Calculated properties

Compound	Space group	Theory	Result
K8Sb2Po	Immm	r²SCAN+rVV10	electrons per atom (filled shells, Po 6p) 5.3; band centre from the valence band top (filled shells, Po 6p) -1.91 eV
La3IrTe2	Fddd	r²SCAN+rVV10	electrons per atom (filled shells, Te 5s) 1.6; band centre from the Fermi level (filled shells, Te 5s) -11.63 eV; electrons per atom (filled shells, Te 5p) 4.5; band centre from the Fermi level (filled shells, Te 5p) -3.30 eV
La2MnRh4Sb3	P-4m2	DFT-r2SCAN	electrons per atom (filled shells, Rh 4d) 8.5; band centre from the Fermi level (filled shells, Rh 4d) -2.67 eV; electrons per atom (filled shells, Sb 5s) 1.5; band centre from the Fermi level (filled shells, Sb 5s) -10.32 eV; electrons per atom (filled shells, Sb 5p) 3.4; band centre from the Fermi level (filled shells, Sb 5p) -3.84 eV
Y2IrSn6	Cmmm	DFT-r2SCAN	electrons per atom (filled shells, Sn 5p) 2.6; band centre from the Fermi level (filled shells, Sn 5p) -2.95 eV
C8H12Cl6N6O2Sn	P-1	r²SCAN+rVV10	electrons per atom (filled shells, O 2p) 4.7; band centre from the valence band top (filled shells, O 2p) -3.04 eV; electrons per atom (filled shells, N 2p) 3.7; band centre from the valence band top (filled shells, N 2p) -5.87 eV; electrons per atom (filled shells, H 1s) 0.5; band centre from the valence band top (filled shells, H 1s) -6.90 eV
ZnGa6Al	Amm2	DFT-r2SCAN	electrons per atom (filled shells, Zn 3d) 9.9; band centre from the Fermi level (filled shells, Zn 3d) -7.84 eV; electrons per atom (filled shells, Ga 4s) 1.2; band centre from the Fermi level (filled shells, Ga 4s) -5.82 eV; electrons per atom (filled shells, Ga 4p) 2.0; band centre from the Fermi level (filled shells, Ga 4p) -4.24 eV
Li2ZnGa	F-43m	DFT-r2SCAN	electrons per atom (filled shells, Zn 3d) 10; band centre from the Fermi level (filled shells, Zn 3d) -7.37 eV; electrons per atom (filled shells, Ga 4s) 1.5; band centre from the Fermi level (filled shells, Ga 4s) -6.37 eV; electrons per atom (filled shells, Ga 4p) 3.4; band centre from the Fermi level (filled shells, Ga 4p) -2.17 eV
ScHf2AgN	P4/mmm	DFT-r2SCAN	electrons per atom (filled shells, N 2p) 4.1; band centre from the Fermi level (filled shells, N 2p) -5.20 eV
La(BH4)3	Fm-3c	DFT-r2SCAN	electrons per atom (filled shells, H 1s) 0.9; band centre from the valence band top (filled shells, H 1s) -1.93 eV
CsZn2CrI8	R-3	r²SCAN+U+rVV10	electrons per atom (filled shells, I 5p) 5.5; band centre from the valence band top (filled shells, I 5p) -1.83 eV
Ba2NiRuO6	R-3m	r²SCAN+U	electrons per atom (filled shells, O 2p) 5.1; band centre from the Fermi level (filled shells, O 2p) -2.83 eV
In2SnTe2	C2/m	r²SCAN+rVV10	electrons per atom (filled shells, Te 5s) 1.8; band centre from the Fermi level (filled shells, Te 5s) -11.49 eV; electrons per atom (filled shells, Te 5p) 4.3; band centre from the Fermi level (filled shells, Te 5p) -3.01 eV
C11H10AgF3N6O3S	P-1	r²SCAN+rVV10	electrons per atom (filled shells, F 2p) 5.1; band centre from the valence band top (filled shells, F 2p) -6.57 eV
C12H16FNO4	P-1	r²SCAN+rVV10	electrons per atom (filled shells, C 2p) 2.7; band centre from the valence band top (filled shells, C 2p) -5.44 eV; electrons per atom (filled shells, H 1s) 0.7; band centre from the valence band top (filled shells, H 1s) -5.93 eV; electrons per atom (filled shells, O 2p) 4.5; band centre from the valence band top (filled shells, O 2p) -3.57 eV
La6SbP3S2	C2/m	r²SCAN+rVV10	electrons per atom (filled shells, La 5d) 2.0; electrons per atom (filled shells, La 4f) 0.2; band centre from the Fermi level (filled shells, La 4f) -2.23 eV; electrons per atom (filled shells, Sb 5s) 1.4; band centre from the Fermi level (filled shells, Sb 5s) -8.90 eV; electrons per atom (filled shells, Sb 5p) 3.6
C16H12Cl2N4Zn	P-1	r²SCAN+rVV10	electrons per atom (filled shells, Zn 3d) 10; band centre from the valence band top (filled shells, Zn 3d) -5.11 eV; electrons per atom (filled shells, C 2p) 2.8; band centre from the valence band top (filled shells, C 2p) -4.86 eV; electrons per atom (filled shells, N 2p) 3.6; band centre from the valence band top (filled shells, N 2p) -4.32 eV